DFT results

BaLaMnO4 in I4mm, double counting: following, kelvin: 600 by PBEsol+DMFT at 600 K → magnetic-ion share of the DMFT DOS at the gap edge where that share is smaller (0 if gapless or if a wide band sets the gap) 56 %
ordered Cs0.5K0.5I in R-3m by r²SCAN+rVV10 → magnetization M 0.00 μB/atom